Simulation summary

Within rVV10, solid hydrogen peroxide (HO) (at 4 GPa) is found to have a lowest optical phonon at the zone centre (negative if imaginary) of 119.3 cm⁻¹.
InSn<sub>4</sub>AuSb<sub>4</sub> (P2, No. 3) was studied in DFT (PBEsol), where its density of states within about 0.2 eV of the Fermi level equals 0.493 states/eV per atom.